crystal, symmetry, system, method, result, measured
In2PSb, P3m1, -, DFT-PBEsol, lowest optical phonon at the zone centre (negative if imaginary) 32.52 cm⁻¹; mean linear thermal expansion coefficient at 300 K 5.220 10⁻⁶/K; thermal expansion coefficient across the c axis at 300 K 5.584 10⁻⁶/K; thermal expansion coefficient along the c axis at 300 K 4.491 10⁻⁶/K; mean Grüneisen parameter at 300 K 0.609; heat capacity at constant pressure at 300 K 94.68 J/(mol K), -
AlBNP, R3m, -, PET-OMAD-S (machine-learned potential), lowest optical phonon at the zone centre (negative if imaginary) 185.7 cm⁻¹; mean linear thermal expansion coefficient at 300 K 3.516 10⁻⁶/K; thermal expansion coefficient across the c axis at 300 K 4.284 10⁻⁶/K; thermal expansion coefficient along the c axis at 300 K 1.980 10⁻⁶/K; mean Grüneisen parameter at 300 K 0.765; heat capacity at constant pressure at 300 K 63.08 J/(mol K), -
Fe2ZrSi2, I4/mmm, -, DFT-PBEsol, lowest optical phonon at the zone centre (negative if imaginary) 161.7 cm⁻¹; mean linear thermal expansion coefficient at 300 K 6.896 10⁻⁶/K; mean Grüneisen parameter at 300 K 1.538; heat capacity at constant pressure at 300 K 108.85 J/(mol K); entropy at 298.15 K 117.35 J/(mol K), -
InScN2, P3m1, -, DFT-PBEsol, lowest optical phonon at the zone centre (negative if imaginary) 121.2 cm⁻¹; mean electronic relative permittivity 6.930; mean linear thermal expansion coefficient at 300 K 3.128 10⁻⁶/K; mean Grüneisen parameter at 300 K 0.592; heat capacity at constant pressure at 300 K 76.84 J/(mol K); entropy at 298.15 K 80.68 J/(mol K), -
CdPt, P-6m2, -, PET-OMAD-S (machine-learned potential), lowest optical phonon at the zone centre (negative if imaginary) 86.09 cm⁻¹; mean linear thermal expansion coefficient at 300 K 12.46 10⁻⁶/K; thermal expansion coefficient across the c axis at 300 K 11.39 10⁻⁶/K; thermal expansion coefficient along the c axis at 300 K 14.61 10⁻⁶/K; mean Grüneisen parameter at 300 K 2.375; heat capacity at constant pressure at 300 K 49.86 J/(mol K), -
Ag3Sn, Pm-3m, -, DFT-PBEsol, lowest optical phonon at the zone centre (negative if imaginary) 89.04 cm⁻¹; mean linear thermal expansion coefficient at 300 K 20.82 10⁻⁶/K; mean Grüneisen parameter at 300 K 2.786; heat capacity at constant pressure at 300 K 103.84 J/(mol K), Ag3Sn (Pmmn): linear thermal expansion coefficient 22.2 10⁻⁶/K (289 to 509 K)
ZrPtSi, Pnma, -, PET-OMAD-S (machine-learned potential), lowest optical phonon at the zone centre (negative if imaginary) 83.08 cm⁻¹; mean linear thermal expansion coefficient at 300 K 8.615 10⁻⁶/K; mean Grüneisen parameter at 300 K 1.966; heat capacity at constant pressure at 300 K 68.94 J/(mol K); entropy at 298.15 K 89.46 J/(mol K), -
ZrIrSi3, I4mm, -, DFT-PBEsol, lowest optical phonon at the zone centre (negative if imaginary) 84.50 cm⁻¹; mean linear thermal expansion coefficient at 300 K 13.48 10⁻⁶/K; mean Grüneisen parameter at 300 K 2.775; heat capacity at constant pressure at 300 K 115.10 J/(mol K); entropy at 298.15 K 156.15 J/(mol K), -
α-WB, I41/amd, -, PET-OMAD-S (machine-learned potential), lowest optical phonon at the zone centre (negative if imaginary) 118.4 cm⁻¹; mean linear thermal expansion coefficient at 300 K 7.317 10⁻⁶/K; mean Grüneisen parameter at 300 K 2.239; heat capacity at constant pressure at 300 K 38.54 J/(mol K); entropy at 298.15 K 43.08 J/(mol K), "linear thermal expansion coefficient 6.9 10⁻⁶/K (ceramic), heat capacity 33.52 J/(mol K) (298.16 K), standard entropy 33.1 J/(mol K) (tetragonal, 298 K)"
Ge3Sn, P-4m2, -, DFT-PBEsol, lowest optical phonon at the zone centre (negative if imaginary) 61.65 cm⁻¹; mean linear thermal expansion coefficient at 300 K 6.312 10⁻⁶/K; mean Grüneisen parameter at 300 K 0.731; heat capacity at constant pressure at 300 K 94.48 J/(mol K); entropy at 298.15 K 143.60 J/(mol K), -
aluminium nitride (AlN), -, -, DFT-PBEsol, lowest optical phonon at the zone centre (negative if imaginary) 235.5 cm⁻¹; mean linear thermal expansion coefficient at 300 K 2.967 10⁻⁶/K; thermal expansion coefficient across the c axis at 300 K 3.173 10⁻⁶/K; thermal expansion coefficient along the c axis at 300 K 2.554 10⁻⁶/K; mean Grüneisen parameter at 300 K 0.741; heat capacity at constant pressure at 300 K 30.60 J/(mol K), "linear thermal expansion coefficient 4.6 10⁻⁶/K (ceramic, 98% AlN), linear thermal expansion coefficient 5.3 10⁻⁶/K (hexagonal, in the basal plane), linear thermal expansion coefficient 4.2 10⁻⁶/K (along c, 293 to 1073 K), heat capacity 30.4 J/(mol K) (ceramic, 98-99.8% purity)"
GaIn2P3, P3m1, -, DFT-PBEsol, lowest optical phonon at the zone centre (negative if imaginary) 46.74 cm⁻¹; mean linear thermal expansion coefficient at 300 K 4.498 10⁻⁶/K; thermal expansion coefficient across the c axis at 300 K 4.706 10⁻⁶/K; thermal expansion coefficient along the c axis at 300 K 4.080 10⁻⁶/K; mean Grüneisen parameter at 300 K 0.604; heat capacity at constant pressure at 300 K 134.76 J/(mol K), -
C40 TaSi2, P6222, -, DFT-PBEsol, lowest optical phonon at the zone centre (negative if imaginary) 108.7 cm⁻¹; mean linear thermal expansion coefficient at 300 K 6.841 10⁻⁶/K; mean Grüneisen parameter at 300 K 1.586; heat capacity at constant pressure at 300 K 66.39 J/(mol K); entropy at 298.15 K 70.14 J/(mol K), "linear thermal expansion coefficient 8.8 10⁻⁶/K (298 K), heat capacity 70.95 J/(mol K) (300 K, sample contains 1.30 wt% C), standard entropy 75.27 J/(mol K) (298 K)"
antifluorite dirubidium selenide (Rb2Se), Fm-3m, -, PET-OMAD-S (machine-learned potential), lowest optical phonon at the zone centre (negative if imaginary) 77.24 cm⁻¹; mean linear thermal expansion coefficient at 300 K 22.07 10⁻⁶/K; mean Grüneisen parameter at 300 K 1.023; heat capacity at constant pressure at 300 K 75.48 J/(mol K); entropy at 298.15 K 159.66 J/(mol K), heat capacity 74.7 J/(mol K) (298.15 K)
Ir2CuAl, P4/mmm, -, PET-OMAD-S (machine-learned potential), lowest optical phonon at the zone centre (negative if imaginary) 74.68 cm⁻¹; mean linear thermal expansion coefficient at 300 K 9.682 10⁻⁶/K; mean Grüneisen parameter at 300 K 2.291; heat capacity at constant pressure at 300 K 93.64 J/(mol K); entropy at 298.15 K 126.08 J/(mol K), -
tantalum(II) oxide (TaO), Pm-3m, -, PET-OMAD-S (machine-learned potential), lowest optical phonon at the zone centre (negative if imaginary) 113.8 cm⁻¹; mean linear thermal expansion coefficient at 300 K 5.411 10⁻⁶/K; mean Grüneisen parameter at 300 K 1.602; heat capacity at constant pressure at 300 K 40.52 J/(mol K); entropy at 298.15 K 46.16 J/(mol K), -
L12 hafnium trialuminide (HfAl3), Pm-3m, -, PET-OMAD-S (machine-learned potential), lowest optical phonon at the zone centre (negative if imaginary) 184.0 cm⁻¹; mean linear thermal expansion coefficient at 300 K 14.32 10⁻⁶/K; mean Grüneisen parameter at 300 K 2.006; heat capacity at constant pressure at 300 K 93.24 J/(mol K); entropy at 298.15 K 116.64 J/(mol K), -
molybdenum monophosphide (MoP), P-6m2, P = 4 GPa, DFT-PBEsol, lowest optical phonon at the zone centre (negative if imaginary) 421.0 cm⁻¹; mean linear thermal expansion coefficient at 300 K 4.739 10⁻⁶/K; thermal expansion coefficient across the c axis at 300 K 4.739 10⁻⁶/K; thermal expansion coefficient along the c axis at 300 K 4.738 10⁻⁶/K; mean Grüneisen parameter at 300 K 1.421; heat capacity at constant pressure at 300 K 42.32 J/(mol K), -
SiGe, P3m1, -, PET-OMAD-S (machine-learned potential), lowest optical phonon at the zone centre (negative if imaginary) 66.23 cm⁻¹; mean linear thermal expansion coefficient at 300 K 3.550 10⁻⁶/K; thermal expansion coefficient across the c axis at 300 K 2.975 10⁻⁶/K; thermal expansion coefficient along the c axis at 300 K 4.700 10⁻⁶/K; mean Grüneisen parameter at 300 K 0.478; heat capacity at constant pressure at 300 K 43.32 J/(mol K), -
cubic BaSnO3, Pm-3m, at 5 GPa, PET-OMAD-S (machine-learned potential), lowest optical phonon at the zone centre (negative if imaginary) 132.8 cm⁻¹; mean linear thermal expansion coefficient at 300 K 7.919 10⁻⁶/K; mean Grüneisen parameter at 300 K 1.629; heat capacity at constant pressure at 300 K 104.25 J/(mol K); entropy at 298.15 K 122.35 J/(mol K), "BaSnO3 (cubic, Pm-3m) at ambient pressure: linear thermal expansion coefficient 9.3 10⁻⁶/K (ceramic, 300 to 1773 K, about 95% dense, dilatometry)"
InAlN2, R3m, -, DFT-PBEsol, lowest optical phonon at the zone centre (negative if imaginary) 138.6 cm⁻¹; mean linear thermal expansion coefficient at 300 K 3.888 10⁻⁶/K; thermal expansion coefficient across the c axis at 300 K 4.394 10⁻⁶/K; thermal expansion coefficient along the c axis at 300 K 2.877 10⁻⁶/K; mean Grüneisen parameter at 300 K 0.822; heat capacity at constant pressure at 300 K 71.28 J/(mol K), -
TaMo3, Cmmm, -, PET-OMAD-S (machine-learned potential), lowest optical phonon at the zone centre (negative if imaginary) 96.38 cm⁻¹; mean linear thermal expansion coefficient at 300 K 5.338 10⁻⁶/K; mean Grüneisen parameter at 300 K 1.561; heat capacity at constant pressure at 300 K 94.40 J/(mol K); entropy at 298.15 K 123.00 J/(mol K), -
Li2RhGa, F-43m, -, PET-OMAD-S (machine-learned potential), lowest optical phonon at the zone centre (negative if imaginary) 183.3 cm⁻¹; mean linear thermal expansion coefficient at 300 K 14.49 10⁻⁶/K; mean Grüneisen parameter at 300 K 1.400; heat capacity at constant pressure at 300 K 87.88 J/(mol K); entropy at 298.15 K 103.68 J/(mol K), -
wurtzite mercury(II) sulfide (HgS), -, -, DFT-PBEsol, lowest optical phonon at the zone centre (negative if imaginary) 24.67 cm⁻¹; thermal expansion coefficient along the c axis at 300 K 7.241 10⁻⁶/K; mean Grüneisen parameter at 300 K 0.354; heat capacity at constant pressure at 300 K 47.04 J/(mol K); entropy at 298.15 K 87.68 J/(mol K), "HgS (cinnabar, P3121): linear thermal expansion coefficient 21.2 10⁻⁶/K (along c, 298 K); HgS (phase not stated): standard entropy 82.4 J/(mol K) (298 K); HgS (red, P3121): heat capacity 48.4 J/(mol K) (298 K)"